Sc4ZnGa3 (Amm2) by r2SCAN meta-GGA => volume of the conventional unit cell 310.1 Å³, number of atoms in the cell 16, volume per atom 19.38 Å³
MgZn3SSe3 (Pmm2) by r2SCAN meta-GGA => volume of the conventional unit cell (8 atoms) 181.8 Å³
TiPt5P (P4/mmm) by vdW-DF-C09 => volume of the conventional unit cell (7 atoms) 105.9 Å³
La3Bi2Te (Immm) by r2SCAN meta-GGA => volume of the conventional unit cell (Z = 2) 432.6 Å³
Tl2Sb2O(PO4)2 (Pbcn) by r2SCAN meta-GGA => volume of the conventional unit cell (60 atoms) 1115 Å³
Hg4TeS3 (Pmn21) by HSE06+D3 => volume of the conventional unit cell 429.8 Å³, number of atoms in the cell 16
KBaAs (F-43m) by r2SCAN meta-GGA => volume of the conventional unit cell (12 atoms) 475.0 Å³
NbTa2Ge2Si4 (Fmm2) by vdW-DF3-opt1 => volume of the conventional unit cell (36 atoms) 546.3 Å³
Mg3ZnCd2Cl6 (C2/m) by PET-OMat-S (machine-learned potential) => volume of the conventional unit cell 752.4 Å³, number of formula units Z 2
NiAs-type molybdenum mononitride (P63/mmc) by SCAN => volume of the conventional unit cell (4 atoms) 40.12 Å³, volume per atom 10.03 Å³
Y2NiZn (Amm2) by r2SCAN meta-GGA => volume of the conventional unit cell 174.1 Å³, number of formula units Z 2, volume per atom 21.76 Å³
V6CuP (P3) by GGA-PBEsol => volume of the conventional unit cell (24 atoms) 295.2 Å³